Computed values

At the DFT-r2SCAN level, AcAl2LaO6 in Fm-3m, no. 225 shows a conventional cell volume of 448.0 Å³, a number of atoms in the cell of 40 and a volume per atom of 11.20 Å³.